## MgHgSe2 in Cm
HSE06+SOC results
undoped thermopower S at 900 K with relaxation time inversely proportional to the DOS: -797 uV/K

## Ca3P4 in Fdd2
r2SCAN+SOC results
remark: The undoped crystal's own electrons and holes change the coefficient by 10 μV/K or more up to 10¹⁹ per cm³ at 900 K, and the second set's often at heavier doping and lower temperature too. Those values hang on the gap, and on giving electrons and holes the same relaxation time. r2SCAN usually makes a gap too narrow. HSE06 gives these bands a gap of 1.47 eV
undoped thermopower S at 600 K with relaxation time inversely proportional to the DOS: -780 uV/K
undoped thermopower S at 900 K with relaxation time inversely proportional to the DOS: -515 uV/K

## CaPtGe2 in Immm
HSE06+SOC results
undoped thermopower S at 300 K with relaxation time inversely proportional to the DOS: -5 uV/K
undoped thermopower S at 600 K with relaxation time inversely proportional to the DOS: -9 uV/K
undoped thermopower S at 900 K with relaxation time inversely proportional to the DOS: -10 uV/K

## AgCd2InS4 in I-42m
r2SCAN+SOC results
remark: The undoped crystal's own electrons and holes change the coefficient by 10 μV/K or more up to 10¹⁸ per cm³ at 900 K, and the second set's often at heavier doping and lower temperature too. Those values hang on the gap, and on giving electrons and holes the same relaxation time. r2SCAN usually makes a gap too narrow. HSE06 gives these bands a gap of 1.77 eV
undoped thermopower S at 600 K with relaxation time inversely proportional to the DOS: -939 uV/K
undoped thermopower S at 900 K with relaxation time inversely proportional to the DOS: -613 uV/K